First-principles data

At the rev-vdW-DF2 level, SnMgGe₂O₄ (space group #107) shows a conventional cell volume of 247.9 Å³, a number of atoms in the cell of 16 and a volume per atom of 15.49 Å³.
At the GGA-PBEsol level, Ni₃Pt₅CoFe (space group #8) shows a cell volume of 259.5 Å³ and a number of atoms in the cell of 20.
According to MACE-MPA-0 (machine-learned potential), Nb₂SrLi₂Se₇ (space group #139) has a cell volume (Z = 2) of 555.3 Å³.
At the r²SCAN+U level, Ge₃MoO₆ (space group #148) shows a unit cell volume (hexagonal axes, 60 atoms) of 844.8 Å³.